First-principles data

| Compound | Symmetry | Functional | Result |
|---|---|---|---|
| orthorhombic SrInGaO4 | #74 | SOGGA11 | conventional cell volume (28 atoms) 400.6 Å³; volume per atom 14.31 Å³ |
| tetragonal BaAgO2 | #123 | r2SCAN | unit cell volume (4 atoms) 66.98 Å³ |